Computed values

Interstitial H in monoclinic SrCa3Hf4O12 (Pm) (in the growth limit that most favours this defect) was studied in r2SCAN with HSE06 band edges, where its formation energy with Fermi level in mid gap equals 0.98 eV. Within r2SCAN with HSE06 band edges, F incorporated on the Te sublattice in tetragonal Y2O2Te (yttrium oxytelluride) (I4/mmm) (in the growth limit that most favours this defect) is found to have a formation energy with Fermi level in mid gap of -0.43 eV. Within r2SCAN with HSE06 band edges, F incorporated on the S sublattice in monoclinic CuAlTeS (Cc) (in the growth limit that most favours this defect) is found to have a formation energy with Fermi level in mid gap of 2.29 eV. Within r2SCAN with HSE06 band edges, interstitial H in orthorhombic YF3 (Pnma) (in the growth that favours it most) is found to have a formation energy with Fermi level in mid gap of 1.88 eV. An In antisite on the Mg site in tetragonal CuMg2InS4 (I-42m) (in the growth limit that most favours this defect) was studied in r2SCAN with HSE06 band edges (remark: further charges may be stable), where its formation energy with Fermi level in mid gap equals -0.11 eV. A vanadium antisite on the Lu site in scheelite lutetium orthovanadate (in the growth limit that most favours this defect) was studied in r2SCAN with HSE06 band edges (remark: further charges may be stable), where its formation energy with Fermi level in mid gap equals 1.37 eV. Within r2SCAN with HSE06 band edges, a N interstitial in orthorhombic Sr7GeN6 (Pbcn) (atomic chemical potentials pinned by the products of host decomposition) (remark: further charges may be stable) is found to have a formation energy with Fermi level in mid gap of 0.82 eV. P incorporated on the Cr sublattice in orthorhombic CrO3 (chromium trioxide) (Ama2) (atomic chemical potentials pinned by the products of host decomposition) was studied in r2SCAN+rVV10 with HSE06 band edges, where its formation energy with Fermi level in mid gap equals 1.58 eV. Cu vacancy in BaCuScTe2Se (Cmcm) (in the growth that favours it most) was studied in r2SCAN+rVV10 with HSE06 band edges, where its formation energy with Fermi level in mid gap equals 0.15 eV. N incorporated on the O sublattice in orthorhombic calcium stannate (position 8d, fractional coordinates 0.2, 0.55, 0.7, growth limit with the lowest E_form for this defect) was studied in r2SCAN with HSE06 band edges, where its formation energy with Fermi level in mid gap equals 3.21 eV. Within r2SCAN+rVV10 with HSE06 band edges, interstitial Si in 2H-tungsten diselenide (in the growth limit that most favours this defect) (remark: further charges may be stable) is found to have a formation energy with Fermi level in mid gap of 4.38 eV. N incorporated on the S sublattice in trigonal MgZn4S5 (P3m1) (1a site (0, 0, 0.13), most favorable growth conditions for the defect) was studied in r2SCAN with HSE06 band edges (remark: further charges may be stable), where its formation energy with Fermi level in mid gap equals 1.63 eV. Within r2SCAN with HSE06 band edges, Tb incorporated on the Ca sublattice in cubic Ca6SnO8 (Fm-3m) (in the growth limit that most favours this defect) (remark: further charges may be stable) is found to have a formation energy with Fermi level in mid gap of -0.35 eV. Within r2SCAN with HSE06 band edges, Li vacancy in ferroelectric LiNbO3 (R3c) (in the growth that favours it most) is found to have a formation energy with Fermi level in mid gap of 0.71 eV. Ce incorporated on the In sublattice in wurtzite indium nitride (atomic chemical potentials pinned by the products of host decomposition) was studied in r2SCAN with HSE06 band edges (remark: further charges may be stable; Its formation energy is below zero at every Fermi level, so either the crystal takes up this defect in bulk, or a competing phase that would limit it isn't listed), where its formation energy with Fermi level in mid gap equals -0.45 eV. Within r2SCAN with HSE06 band edges, a F interstitial in orthorhombic BaZnF4 (barium zinc fluoride) (Cmc2_1) (in the growth limit that most favours this defect) is found to have a formation energy with Fermi level in mid gap of -0.50 eV.